crystal & space group & theory & result & measured \\
\hline
boron disulfide & P21/c & r2SCAN+rVV10 & energy above hull 0.0 meV/atom; cohesive energy 4.60 eV/atom; density 2.04 g/cm³ & BS2 (phase not stated): density 1.96 g/cm³ \\
Cs2PdAt2Cl4 & I4/mmm & r2SCAN+rVV10 & energy above hull 0.0 meV/atom; density 5.19 g/cm³; formation energy with spin-orbit coupling -1.331 eV/atom & - \\
KAgSn2Br6 & P1 & r2SCAN+rVV10 & energy above hull 52 meV/atom; cohesive energy 2.94 eV/atom; density 4.54 g/cm³; formation energy with spin-orbit coupling -0.942 eV/atom & - \\
MnVCl6 & P1 & r2SCAN+U+rVV10 & energy above hull 0.0 meV/atom; density 2.85 g/cm³ & - \\
Sr2Ca6IrPd & Fm-3m & r2SCAN & energy above hull 41 meV/atom; cohesive energy 2.99 eV/atom; density 3.20 g/cm³; formation energy with spin-orbit coupling -0.250 eV/atom & - \\
Cu2Br3F & C2/m & r2SCAN+U+rVV10 & energy above hull 88 meV/atom; density 4.70 g/cm³ & - \\
Cs3NiBr5 & C2/m & r2SCAN+U+rVV10 & energy above hull 42 meV/atom; density 4.21 g/cm³ & - \\
HfTiFe2Ir2Ga2 & P-4m2 & r2SCAN & energy above hull 110 meV/atom; cohesive energy 5.60 eV/atom; density 12.9 g/cm³; formation energy with spin-orbit coupling -0.558 eV/atom & - \\
KBe2NpBr8 & R-3 & r2SCAN+rVV10 & energy above hull 63 meV/atom; cohesive energy 3.62 eV/atom; density 4.41 g/cm³; formation energy with spin-orbit coupling -1.477 eV/atom & - \\
K3CuCl5 & I422 & r2SCAN+U+rVV10 & energy above hull 26 meV/atom; density 2.46 g/cm³ & - \\
KVHSe2O7 & P21/m & r2SCAN+U & energy above hull 0.0 meV/atom; density 3.60 g/cm³ & - \\
Cu(NO3)2·6H2O & P-1 & r2SCAN+rVV10 & energy above hull 0.0 meV/atom; cohesive energy 3.68 eV/atom; density 2.22 g/cm³ & density 2.074 g/cm³ \\
KHgF6 & P-1 & r2SCAN & energy above hull 49 meV/atom; cohesive energy 2.24 eV/atom; density 4.45 g/cm³; formation energy with spin-orbit coupling -1.442 eV/atom & - \\
Na2ZnGaF8 & Cmmm & r2SCAN & energy above hull 50 meV/atom; cohesive energy 3.73 eV/atom; density 3.69 g/cm³ & - \\
Li2AgRhF8 & Cmmm & r2SCAN & energy above hull 31 meV/atom; cohesive energy 3.66 eV/atom; density 4.39 g/cm³ & - \\
Cd2GeAs4 & Pnma & r2SCAN & energy above hull 2 meV/atom; cohesive energy 2.65 eV/atom; density 5.72 g/cm³ & - \\
Fr2TcF7 & C2/c & r2SCAN & energy above hull 0.0 meV/atom; density 5.79 g/cm³; formation energy with spin-orbit coupling -2.686 eV/atom & - \\
CuCoBrCl3 & P1 & r2SCAN+U+rVV10 & energy above hull 96 meV/atom; density 3.41 g/cm³ & - \\
LiTlThTe3 & Cmcm & r2SCAN+rVV10 & energy above hull 15 meV/atom; cohesive energy 4.07 eV/atom; density 6.90 g/cm³; formation energy with spin-orbit coupling -1.071 eV/atom & - \\
NaTlNiCl6 & P-31c & r2SCAN+U+rVV10 & energy above hull 2 meV/atom; density 3.87 g/cm³; formation energy with spin-orbit coupling -1.179 eV/atom & - \\
BaSnSi2O6 & Cmcm & r2SCAN & energy above hull 1 meV/atom; cohesive energy 6.00 eV/atom; density 4.48 g/cm³; formation energy with spin-orbit coupling -2.830 eV/atom & - \\
SnAs2Se4 & R-3m & r2SCAN+rVV10 & energy above hull 80 meV/atom; cohesive energy 3.09 eV/atom; density 5.79 g/cm³; formation energy with spin-orbit coupling -0.171 eV/atom & - \\
silver indium disulfide & R3m & r2SCAN & energy above hull 59 meV/atom; cohesive energy 3.31 eV/atom; density 5.43 g/cm³ & AgInS2 (chalcopyrite, I-42d): density 5 g/cm³ (low-temperature form) \\
BaZnAs2O7 & P21/c & r2SCAN & energy above hull 0.0 meV/atom; cohesive energy 4.55 eV/atom; density 4.78 g/cm³ & - \\
MgFeTi(PO4)3 & R3c & r2SCAN+U & energy above hull 3 meV/atom; density 3.17 g/cm³ & - \\
Cm3Si6N11 & P4bm & r2SCAN & energy above hull 0.0 meV/atom; cohesive energy 6.06 eV/atom; density 7.24 g/cm³; net moment 7 μB per formula unit; formation energy with spin-orbit coupling -1.446 eV/atom & - \\
Ti6In2O & Fm-3m & r2SCAN & energy above hull 29 meV/atom; cohesive energy 4.78 eV/atom; density 6.13 g/cm³ & - \\
Ag2PtBr4 & Cmce & r2SCAN+rVV10 & energy above hull 41 meV/atom; cohesive energy 2.97 eV/atom; density 6.63 g/cm³; formation energy with spin-orbit coupling -0.332 eV/atom & - \\
Nb2Sb2S7 & Imm2 & r2SCAN+rVV10 & energy above hull 98 meV/atom; cohesive energy 4.41 eV/atom; density 3.89 g/cm³; formation energy with spin-orbit coupling -0.712 eV/atom & - \\
Fr2KCuF6 & Fm-3m & r2SCAN & energy above hull 0.0 meV/atom; density 5.92 g/cm³; formation energy with spin-orbit coupling -2.561 eV/atom & - \\
CsBePuSe3 & P21/m & r2SCAN+rVV10 & energy above hull 52 meV/atom; cohesive energy 4.23 eV/atom; density 5.60 g/cm³; formation energy with spin-orbit coupling -1.469 eV/atom & - \\
Tl2Zn3RuF12 & R-3m & r2SCAN & energy above hull 45 meV/atom; cohesive energy 3.70 eV/atom; density 5.48 g/cm³; formation energy with spin-orbit coupling -2.262 eV/atom & - \\